Calculated properties

At the r2SCAN+rVV10 with HSE06 band edges level, N incorporated on the Se sublattice (N_Se) in Se1 Te2 Zn3 (#9) shows a transition level above valence band (0/-1) of 0.06 eV and a transition level below conduction band (0/-1) of 2.17 eV.